Simulation summary

In8O8STe3 (P4/mmm) by DFT (PBEsol) → unit cell volume 337.7 Å³, number of formula units Z 1
Y4AgAu2 (R-3m) by r2SCAN meta-GGA → unit cell volume (hexagonal axes) 540.3 Å³, number of atoms in the cell 21
LiBa2TcH6 (P-3m1) by r2SCAN meta-GGA → unit cell volume 133.3 Å³, number of formula units Z 1
CaCo2Si2 (I4/mmm) by DFT (PBEsol) → volume of the unit cell (Z = 2) 145.1 Å³
CsLiAg2Te2 (P-3m1) by DFT-LDA → unit cell volume 161.8 Å³, number of atoms in the cell 6
LiZnPO4 (I-4) by r2SCAN meta-GGA → volume of the conventional unit cell (Z = 2) 165.0 Å³
AcSeCl (Pnma) by r2SCAN+rVV10 → unit cell volume 327.8 Å³, number of formula units Z 4
Cd2Hg4Zn6Te3Se9 (Fmm2) by Stillinger-Weber (force field) → unit cell volume (96 atoms) 2562 Å³
W3MoSe8 (P-6m2) by HSE06+D3 → unit cell volume 227.0 Å³, number of atoms in the cell 12
La2TeO6 (P2_1) by r2SCAN meta-GGA → volume of the conventional unit cell 822.4 Å³, number of atoms in the cell 54, volume per atom 15.23 Å³
WMoRh2 (P4/mmm) by SOGGA → unit cell volume 57.01 Å³, number of formula units Z 1, volume per atom 14.25 Å³
Zn(OH)2·H2O (Fdd2) by r2SCAN+rVV10 → unit cell volume 561.3 Å³, number of atoms in the cell 64, volume per atom 8.770 Å³